Computed values

a dielectric-dependent hybrid + spin-orbit coupling run on junction between PbZr₀.₇₅Hf₀.₂₅O₃ and lanthanum indate on LaInO₃(001) finished: hole barrier from the first layer into the second = 0.690 eV, theoretical first layer's gap = 3.492 eV, theoretical second layer's gap = 4.780 eV
HSE06 + spin-orbit coupling run on junction between Si₀.₁₂₅Ge₀.₈₄₃₇₅Sn₀.₀₃₁₂₅ and ZnSSe (Se fraction 0.8125) on GaAs(110) finished: hole barrier from the first layer into the second = 1.607 eV, theoretical first layer's gap = 0.779 eV, theoretical second layer's gap = 2.358 eV
HSE06 + spin-orbit coupling run on junction between InAlP (In fraction 0.4375) and aluminum arsenide on AlAs(001) finished: hole barrier from the first layer into the second = -0.236 eV, theoretical first layer's gap = 2.153 eV, theoretical second layer's gap = 1.992 eV
a dielectric-dependent hybrid + spin-orbit coupling run on junction between β-Al₀.₂₅In₀.₅Ga₁.₂₅O₃ and β-(In₀.₁₂₅Ga₀.₈₇₅)₂O₃ on β-Ga₂O₃(010) (remark: this method failed a lab check: barrier for holes) finished: hole barrier from the first layer into the second = 0.170 eV
a dielectric-dependent hybrid + spin-orbit coupling run on junction between K₀.₅Ag₀.₅TaO₃ and calcium titanate on SrTiO₃(001) finished: hole barrier from the first layer into the second = 0.279 eV, theoretical first layer's gap = 3.50 eV, theoretical second layer's gap = 3.83 eV